Computed values

[GGA-PBEsol] orthorhombic Pt₄Ru (No. 71): unit cell volume (Z = 2) = 146.6 Å³, volume per atom = 14.66 Å³
[r2SCAN+rVV10] 1T''-vanadium ditelluride: cell volume V = 466.7 Å³, number of formula units Z = 6